Formula & Space group & System & Theory & Result \\
\hline
orthorhombic AgCu2GaS4 & No. 31 & -1% uniaxial strain along [001] & r2SCAN & longest Ga bond length in the first coordination shell 2.299 Å; average lateral strain 0.354 % \\
rhombohedral CaScZn17 & No. 160 & - & r2SCAN & unscreened Drude plasma frequency ħω_p 4.10 eV; lowest bare plasma energy over all polarisations 3.85 eV; energy of the lowest-lying plasmon 12.20 eV; localized surface plasmon resonance quality factor −ε1/ε2 at 633 nm 0.01; solar-weighted absorptance of an optically thick sample 32 %; visible light transmittance of a 10 nm film 13 % \\
Fe5NiPt6 & Cmmm & - & r2SCAN & N(EF) including spin-orbit coupling 0.50 per eV per atom; cohesive energy with SOC 5.19 eV/atom \\
Ca2TiNbO6 & P21/m & - & r2SCAN+U & electric field gradient Vzz at Ti 4.52 ×10²¹ V/m²; (Vxx − Vyy)/Vzz at the Ti site 0.46; Ti quadrupolar coupling magnitude 27.0 MHz; maximum titanium nuclear quadrupole resonance (NQR) frequency 5.66 MHz; electric field gradient Vzz at Nb 7.24 ×10²¹ V/m²; (Vxx − Vyy)/Vzz at the Nb site 0.16 \\